According to r2SCAN, Hf3Ga2Al4 in C2/m, no. 12 has a mean Bader charge (Hf) of 1.02 e, a mean Bader charge (Ga) of -1.57 e and a mean Bader charge (Al) of 0.02 e. According to r2SCAN, Ca8PtAg2 in Cm has a mean Bader charge (Ca) of 1.08 e, a mean Bader charge (Pt) of -3.27 e and a mean Bader charge (Ag) of -2.68 e. At the r2SCAN level, NiCu4Ga in C2/m, no. 12 shows a mean Bader charge (Ni) of -0.14 e, a mean Bader charge (Cu) of -0.04 e and a mean Bader charge (Ga) of 0.30 e. At the r2SCAN+rVV10 level, Ge3F8 in P21/c, no. 14 shows a mean Bader charge (Ge) of 2.00 e and a mean Bader charge (F) of -0.75 e. According to r2SCAN, Ti5TaFe4 in P4/mmm, no. 123 has a mean Bader charge (Ti) of 1.24 e, a mean Bader charge (Ta) of -0.77 e and a mean Bader charge (Fe) of -1.36 e. At the r2SCAN+rVV10 level, Rb2AgInBr6 in P21/c, no. 14 shows a mean Bader charge (Rb) of 0.86 e, a mean Bader charge (Ag) of 0.56 e, a mean Bader charge (In) of 1.50 e and a mean Bader charge (Br) of -0.63 e. According to r2SCAN, ZnSeO4 in Pnma, no. 62 has a mean Bader charge (Zn) of 1.47 e, a mean Bader charge (Se) of 3.00 e and a mean Bader charge (O) of -1.12 e. At the r2SCAN level, Mn2Ni2IrPtAl2 in P-4m2, no. 115 shows a mean Bader charge (Mn) of 0.83 e, a mean Bader charge (Ni) of -0.48 e, a mean Bader charge (Ir) of -2.50 e, a mean Bader charge (Pt) of -2.22 e and a mean Bader charge (Al) of 2.01 e. According to r2SCAN, Ag4AuZn2 in Pbam, no. 55 has a mean Bader charge (Ag) of -0.03 e, a mean Bader charge (Au) of -0.57 e and a mean Bader charge (Zn) of 0.35 e. At the r2SCAN level, Y2Ir4Ga3Sn in P-4m2, no. 115 shows a mean Bader charge (Y) of 1.87 e, a mean Bader charge (Ir) of -1.41 e, a mean Bader charge (Ga) of 0.42 e and a mean Bader charge (Sn) of 0.64 e. According to r2SCAN, Cs2MoC2O4S5 in Pna21, no. 33 has a mean Bader charge (Cs) of 0.89 e, a mean Bader charge (Mo) of 2.06 e, a mean Bader charge (C) of 1.28 e, a mean Bader charge (O) of -1.15 e and a mean Bader charge (S) of -0.36 e. At the r2SCAN level, Sr2Pd3Ge2 in C2/m, no. 12 shows a mean Bader charge (Sr) of 1.37 e, a mean Bader charge (Pd) of -0.67 e and a mean Bader charge (Ge) of -0.36 e.